DFT results

Calculations on rhombohedral NiThI6 [R3, No. 146] with r2SCAN+rVV10 (remark: the magnetic order is undecided) yield a net magnetic moment of 0.25 μB/atom.
Calculations on ZrWN [P3m1] with DFT-PBEsol yield a volume of 13.7 Å³/atom.
With DFT (r2SCAN), we obtain for orthorhombic KOsO2Cl2 [C222_1, No. 20] a largest atomic moment of 0.72 μB, a magnetisation of 0.00 T, a size of the spin polarisation at Fermi level of 0.0 % and a lead of parallel spins over the best other order of -35 meV per magnetic atom.
With r2SCAN with the coupling to phonons, we obtain for Th2PdC2 [I4/mmm] a Sommerfeld coefficient γ in r2SCAN of 2.99 mJ/(mol K²).